lithium vanadium fluorophosphate (P-1, no. 2)
functional: r2SCAN+U
P a-axis RMS displacement at 298 K: 0.061 Å
RMS atomic displacement (P, b axis, 298 K): 0.061 Å
rms displacement of P along c at 298 K: 0.076 Å
O a-axis RMS displacement at 298 K: 0.083 Å
RMS atomic displacement (O, b axis, 298 K): 0.083 Å
rms displacement of O along c at 298 K: 0.099 Å

Zn3Si (Pmmm, no. 47), lattice parameters set to Cu3Si values
functional: r2SCAN-L
DOS near E_F (about ±0.2 eV): 0.259 states/eV per atom
Fermi velocity averaged over the Fermi surface: 13.72 10⁵ m/s

cubic BaTe(100) deposited on triclinic HfZrO4(001) [baddeleyite (001)]
functional: r2SCAN+rVV10
ideal work of separation: 0.96 J/m²
shortest nearest-neighbor distance across the interface: 2.61 Å
interface dipole barrier: -1.08 eV

NiRhCuZn (F-43m, no. 216)
functional: r2SCAN
Curie point temperature: 127 K
T_ord (mean field): 153 K
Curie–Weiss θ: 153 K
spin-wave bandwidth: 158 meV